DFT results

compound  symmetry  theory  result
Mg<sub>3</sub>Zr<sub>13</sub>  Amm2  r²SCAN  volume of the unit cell 740.8 Å³; number of atoms in the cell 32
NbGe<sub>2</sub>  I4/mmm  r²SCAN  volume of the unit cell 97.59 Å³; number of atoms in the cell 6; volume per atom 16.27 Å³
NaAg<sub>3</sub>Li<sub>4</sub>S<sub>4</sub>  P-43m  PET-OMAD-S (machine-learned potential)  volume of the unit cell (Z = 1) 211.0 Å³
TaSTe  F-43m  PBEsol  volume of the unit cell 1136 Å³; number of atoms in the cell 48
ZrVSb  I4/mmm  r²SCAN  volume of the unit cell (Z = 4) 234.1 Å³; volume per atom 19.51 Å³
TlOsO<sub>3</sub>  R-3  vdW-DF-cx  volume of the unit cell (hexagonal axes, Z = 6) 490.2 Å³; volume per atom 16.34 Å³
YZrGe  I4/mmm  PBEsol  volume of the unit cell (Z = 4) 265.5 Å³
Ti<sub>8</sub>CuAgZn<sub>2</sub>  I4/mmm  HSE03  volume of the unit cell 389.8 Å³; number of atoms in the cell 24; volume per atom 16.24 Å³